{"formula": "Co₃Si₅Y₂(010) slab", "sg": "Ibam, #72", "case": "top layer Si, then YCo", "xc": "r²SCAN", "surface formation energy [J/m²]": 1.5}